At the r2SCAN+rVV10 level, Tl2U3Te6 [C2/m] shows a unit cell volume (22 atoms) of 825.0 Å³ and a volume per atom of 37.50 Å³.
According to r2SCAN+rVV10, CsAuSe [P63/mmc] has a cell volume (6 atoms) of 186.9 Å³.
According to r²SCAN, Mo2ZnN [P-6m2] has a cell volume of 50.52 Å³ and a number of formula units Z of 1.
At the PET-MAD-S 1.6 (machine-learned potential) level, NaCuSe [Cmcm] shows a unit cell volume (12 atoms) of 262.4 Å³.
At the r2SCAN+rVV10 level, Ca2MnTe3 [Cmcm] shows a volume of the conventional unit cell of 732.7 Å³ and a number of formula units Z of 4.
At the SevenNet-l3i5 (machine-learned potential) level, ilmenite zinc metastannate shows a unit cell volume (hexagonal axes, Z = 6) of 357.9 Å³.
According to GGA-PBEsol, TaTiN [P31m] has a cell volume V (Z = 3) of 112.5 Å³.
According to r²SCAN, lanthanum niobate (LaNbO4) [I41/a] has a conventional cell volume of 339.8 Å³, a number of formula units Z of 4 and a volume per atom of 14.16 Å³.